Formula; Space group; System; Functional; Result
KPuSnF6; P3; -; r2SCAN+U; "energy above the hull (EAH) 62 meV/atom; theoretical density 6.17 g/cm³"
Cu2Cd0.083Zn0.917GeSe4; I-42m; random alloy; HSE06; calculated E_g 0.8 eV